DFT results

* LiBa$_3$Ru$_2$O$_9$ (P6$_3$/mmc, hexagonal): DFT (PBE) (remark: not the ground state) unit-cell volume (30 atoms) 421.3 Å³
* SrCaSn (F$\bar{4}$3m, cubic): DFT (LDA) unit-cell volume 438.9 Å³, number of atoms in the cell 12, volume per atom 36.58 Å³
* Sc$_4$Mg$_3$Fe (P4/mmm, tetragonal): DFT (r2SCAN) unit-cell volume (Z = 1) 173.8 Å³
* Al$_2$GaAs$_3$ (Imm2, orthorhombic): DFT (r2SCAN) unit-cell volume 274.1 Å³, number of formula units Z 2